[HSE06] K2HgSe (potassium mercury selenide) (No. 225): computed least direct gap = 2.49 eV, computed band gap with spin-orbit coupling = 2.25 eV, computed least direct gap with spin-orbit coupling = 2.25 eV
[r²SCAN+rVV10] NiPd2Te6 (nickel palladium telluride) (No. 162) (remark: metallic, and in good metals electrons carry most of the heat): bulk over shear modulus = 2.21, longitudinal sound speed = 3.47 km/s, transverse sound speed = 1.85 km/s, mean sound speed = 2.06 km/s, Debye temperature = 213 K, minimum lattice thermal conductivity = 0.48 W/(m K)